Computed values

| crystal | symmetry | case | functional | remark | theoretical band gap [eV] |
|---|---|---|---|---|---|
| CuSbOS | No. 129 | - | HSE06 hybrid DFT | - | 1.1 |
| NiNb₂S₄Se₂ | No. 12 | shear strain of +2.4% between the [001] and [010] directions | rVV10 | - | 0.0 |
| ordered Ba₀.₅Ca₀.₅Br₂ | No. 13 | - | HSE06 hybrid DFT | - | 5.7 |
| PdTe7O15 | P1 | - | HSE06+D3 | - | 2.2 |
| FeCo2PdN | P4/mmm | +3.38% shear strain between [110] and [001] | HSE12s | - | 0.0 |
| ordered Sn₀.₈₇₅Ge₀.₁₂₅ | No. 121 | - | HSE06 hybrid DFT | - | 0.0 |
| Cu₂CoF₆ | No. 9 | - | HSE06 hybrid DFT | - | 3.2 |
| AgAl5 | C2/m | on the lattice of NiAl5 | r2SCAN meta-GGA | - | 0.0 |
| WMoRuNi | No. 47 | - | WC | - | 0.0 |
| In₂Ga₅P₆Sb | No. 160 | (0001) plane strained biaxially by +2.25% | HSE06 hybrid DFT | - | 0.7 |
| KEuCuH4 | P21/m | - | HSE06 hybrid DFT | - | 2.2 |
| Pt3Bi4Te2 | P31m | (10-10) surface, 18.3 Å film | r2SCAN meta-GGA | - | 0.0 |
| Fe5PdNi6 | Cmmm | -4.5% uniaxial strain along [100] | r2SCAN meta-GGA | - | 0.0 |
| Sn(AsO₄)F | No. 62 | - | HSE06 hybrid DFT | - | 4.2 |
| C₂₆H₁₀N₄ | No. 2 | under 8 GPa | HSE06+D3(BJ) | doubtful: differences from other cells or methods may come from unequal k-meshes, smearings or other settings | 0.8 |
| Fe₉Al₈In₄ | No. 1 | (100) plane strained biaxially by +1.5% | r2SCAN meta-GGA | - | 0.0 |
| Sc₆RuSb₂ | No. 189 | - | r2SCAN meta-GGA | - | 0.0 |
| Bi2SbTe3 | P-3m1 | - | r2SCAN meta-GGA | - | 0.0 |
| Sn3GeS8 | P1 | - | HSE06 hybrid DFT | - | 2.7 |
| TlPbNdBr6 | P-31c | - | HSE06 hybrid DFT | 4f levels left out | 4.2 |
| Cd₅HgSTe₅ | No. 156 | - | GLLB-SC | - | 0.5 |
| ordered La₅Mg₀.₅Cd₀.₅ | No. 139 | - | HSE06 hybrid DFT | - | 0.0 |
| Mg₁₁InSe₈S₄ | No. 1 | - | HSEsol | - | 1.3 |
| ZnWO₄ (zinc tungstate) | No. 13 | - | DD-RSH-CAM with spin-orbit coupling | - | 5.5 |